According to r²SCAN+rVV10, β-PbO2 in P42/mnm has a net magnetic moment of 0.00 μB per formula unit.